Calculated properties

crystal & symmetry & functional & unit-cell volume (hexagonal axes) [Å³] & number of atoms in the cell \\
\hline
TiAl2ZnO6 & R3 & PBEsol & 279.7 & 30 \\